{"compound": "IrNi7Ge4", "space_group": "P-3m1", "method": "DFT-HSE06", "unit cell volume [Å³]": 141.1, "number of atoms in the cell": 12}
{"compound": "HfZrHg2", "space_group": "P4mm", "method": "DFT-PBEsol", "unit cell volume [Å³]": 83.33, "number of formula units Z": 1, "volume per atom [Å³]": 20.83}
{"compound": "Cu3Au-type HfPt3", "method": "MACE-MPA-0 (machine-learned potential)", "unit cell volume [Å³]": 65.24, "number of atoms in the cell": 4}
{"compound": "Sc5O2N3", "space_group": "C2/m", "method": "DFT-r2SCAN", "unit-cell volume (20 atoms) [Å³]": 223.8, "volume per atom [Å³]": 11.19}
{"compound": "Sr2Eu2Bi2O", "space_group": "I4/mmm", "method": "DFT-r2SCAN", "volume of the unit cell (14 atoms) [Å³]": 428.7}
{"compound": "PbTiO3", "space_group": "R3m", "method": "DFT-r2SCAN", "volume of the unit cell (hexagonal axes, 15 atoms) [Å³]": 187.8}
{"compound": "Ru4Pd5", "space_group": "I4/mmm", "method": "DFT-PBEsol", "unit cell volume [Å³]": 252.6, "number of formula units Z": 2, "volume per atom [Å³]": 14.03}
{"compound": "Na2CdSiSe4", "space_group": "I-4", "method": "r²SCAN+D3(BJ)", "unit cell volume (16 atoms) [Å³]": 431.4}
{"compound": "Y3Cu3SiGe2", "space_group": "P-62m", "method": "DFT-r2SCAN", "unit cell volume (Z = 1) [Å³]": 165.3, "volume per atom [Å³]": 18.36}
{"compound": "Ba2ScBiNb2O9", "space_group": "Cmmm", "method": "DFT-PBEsol", "unit-cell volume (Z = 2) [Å³]": 406.6}
{"compound": "PdAg3", "space_group": "Pnnm", "method": "DFT-PBE", "conventional cell volume [Å³]": 136.9, "number of atoms in the cell": 8}
{"compound": "Hf2IrSi2", "space_group": "P4/mbm", "method": "DFT-PBEsol", "cell volume V (10 atoms) [Å³]": 159.4}